Calculated properties

We ran r2SCAN on WPd₃ (space group P6₃/mmc) and found that its bulk resistivity at room temperature is 24 micro-ohm cm.

When ZrSnTe (space group P4/nmm) is calculated with r2SCAN, the bulk resistivity at room temperature is 32 micro-ohm cm.